DFT results

r²SCAN predicts that CaZn11Si [C2/m] has a maximum ρλ over the transport axes of 19.6 ×10⁻¹⁶ Ω m².
r²SCAN gives LaNi$_{2}$Al$_{2}$ [P4/nmm] a calculated density of 5.868 g/cm³, an average distance from each atom to its closest neighbor of 2.580 Å, a cell parameter a of 4.267 Å, a c-axis lattice parameter of 9.644 Å and an average first-shell bond length around the Ni site of 2.443 Å.
GGA-PBEsol gives InAl$_{2}$BP$_{4}$ [Amm2] a lowest zone-center optical phonon frequency (negative if imaginary) of 51.59 cm-1, an average lattice thermal conductivity at room temperature of 15.89 W/(m K) and an average κ$_{L}$ at room temperature (isotopically pure) of 15.95 W/(m K).
PBEsol+DMFT at 600 K with a fixed double counting, paramagnetic gives Fe6NiRh4Ga [I-4m2] a DMFT spectral gap in the paramagnetic state of 0.0 eV, a largest equal-time local moment ⟨m_z²⟩^(1/2) from dynamical mean-field theory (DMFT) of 2.95 μB and a largest long-lived local moment along one axis in paramagnetic DMFT of 2.79 μB.
r²SCAN gives La$_{2}$Ru$_{2}$CPb$_{2}$ [C2/m] a DOS within ~0.2 eV of E$_{F}$ of 0.514 states/eV per atom.
r2SCAN+rVV10 with HSE06 band edges predicts that Fm$\bar{3}$m Ag(111)/C2/c Nb$_{2}$O$_{5}$(100) (remark: this method failed a lab check: a barrier's change between two metals on one substrate) has an n-type SBH of 0.176 eV and a p-type SBH of 3.93 eV.
MS-B86bl predicts that Mg$_{3}$Lu$_{4}$Al [P4/mmm] has a DOS within ~0.2 eV of E$_{F}$ of 0.769 states/eV per atom.
r²SCAN gives VWMoRu [F$\bar{4}$3m] a L* value of 83, a colour parameter a* of -1, a CIE 1976 b* coordinate of -1 and a chroma (C*$_{ab}$) of 1.
LDA gives hcp cadmium [P6$_{3}$/mmc] (remark: doubtful: it relaxed to a cell whose proportions differ from the given one's by over 8%) a lowest zone-center optical phonon frequency (negative if imaginary) of 43.33 cm-1.
GGA-PBEsol gives MnCd$_{3}$Se$_{4}$ [P$\bar{4}$2m] (at the lattice parameters of MnHg$_{3}$Se$_{4}$) a total magnetic moment per atom of 0.0 Bohr magnetons per atom.
r2SCAN+rVV10 gives CsPrHgSe$_{3}$ [Cmcm] (at a temperature of 300 K) a phonon frequency below which 50% of the heat is carried of 28 cm-1 and a phonon frequency below which 90% of the heat is carried of 84 cm-1.
HSE06 with spin–orbit coupling gives SnGe$_{3}$S$_{4}$ [Pm] an intrinsic thermopower at 900 K of -260 μV K⁻¹.